| crystal | space group | case | theory | lattice thermal conductivity κ_L in the c direction at 300 K from the phonon BTE with the r2SCAN functional [W/(m·K)] |
|---|---|---|---|---|
| triclinic MgNb6O16 | P1 | temperature: 300 | r2SCAN | 4.07 |